Simulation summary

| Formula | Symmetry | Theory | Remark | Result |
|---|---|---|---|---|
| YB3O6 | #2 | r2SCAN+rVV10 | - | unit cell volume 202.8 Å³; number of atoms in the cell 20 |
| K2MgGeO4 | #82 | r2SCAN+D3(BJ) | - | unit cell volume (16 atoms) 242.5 Å³ |
| LiBe2(BO3)F2 | #5 | r2SCAN+rVV10 | - | unit cell volume (72 atoms) 666.0 Å³ |
| vacancy-ordered layered perovskite Cs3Bi2Br9 | - | DFT (PBE) | - | unit cell volume (14 atoms) 590.5 Å³ |
| KAgSe | P63/mmc | r2SCAN meta-GGA | - | unit cell volume 163.7 Å³; number of atoms in the cell 6; volume per atom 27.28 Å³ |
| YAgSe2 | #166 | rVV10 | - | unit cell volume (hexagonal axes) 297.1 Å³; number of atoms in the cell 12 |
| Rb2ZnCdOSe2 | #8 | DFT (PBEsol) | - | unit cell volume (14 atoms) 349.7 Å³ |
| CsNO2 | #5 | GAM | - | unit cell volume 203.5 Å³; number of formula units Z 2 |
| ErPtSb | #216 | DFT (PBEsol) | - | unit cell volume (Z = 4) 277.4 Å³ |
| Nb2MoSe | P4/nmm | r2SCAN meta-GGA | - | unit cell volume 149.1 Å³; number of atoms in the cell 8; volume per atom 18.64 Å³ |
| YPdPt6Al4 | #187 | r2SCAN meta-GGA | - | unit cell volume 193.0 Å³; number of atoms in the cell 12 |
| AuGaSe2 | #156 | MACE-MPA-0 (machine-learned potential) | - | unit cell volume (Z = 1) 105.4 Å³; volume per atom 26.34 Å³ |
| Ge5OSe4 | #14 | r2SCAN+rVV10 | - | unit cell volume 896.8 Å³; number of formula units Z 4; volume per atom 22.42 Å³ |
| MgZrO3 | #140 | DFT (PBEsol) | - | unit cell volume (20 atoms) 247.2 Å³ |
| NbSiC2 | #115 | PET-OMAD-S (machine-learned potential) | - | unit cell volume 97.35 Å³; number of formula units Z 2 |
| Zr6Fe2Ga | #71 | r2SCAN meta-GGA | - | unit cell volume (Z = 4) 716.8 Å³ |
| PbSn4Te5 | #166 | TM | - | unit cell volume (hexagonal axes) 946.8 Å³; number of atoms in the cell 30 |
| Sn3N4 | #220 | r2SCAN+rVV10 | - | unit cell volume 409.4 Å³; number of formula units Z 4 |
| WMo3Te8 | #25 | rev-vdW-DF2 | - | unit cell volume 304.6 Å³; number of atoms in the cell 12; volume per atom 25.38 Å³ |
| YRu2NiGa4 | #166 | SevenNet-l3i5 (machine-learned potential) | - | unit cell volume (hexagonal axes) 383.1 Å³; number of formula units Z 3 |
| ScRh3 | #221 | DFT (PBE) | - | unit cell volume (4 atoms) 60.52 Å³ |
| SrAs3 | #12 | HSE06 hybrid DFT | - | unit cell volume (Z = 8) 821.1 Å³; volume per atom 25.66 Å³ |
| Si2CGe | #31 | MACE-MPA-0 (machine-learned potential) | doubtful: it relaxed to a cell whose proportions differ from the given one's by over 8% | unit cell volume 117.4 Å³; number of formula units Z 2; volume per atom 14.68 Å³ |
| Cu2InAlO4 | #164 | DFT (PBEsol) | - | unit cell volume 93.84 Å³; number of formula units Z 1 |